Calculated properties

GaIn5SSe5 in Cm, no. 8, 2D slab, 2 layers thick; PBE+D3(BJ); cleaving energy 0.31 J/m²
BiGeNbO6 in P312, no. 149; DFT-HSE06; theoretical minimum direct band gap 3.09 eV